1. TaRu3 (R-3m, no. 166): DFT-r2SCAN wavelength (dip in reflectance) 480 nm, reflectance (dip in reflectance) 60 %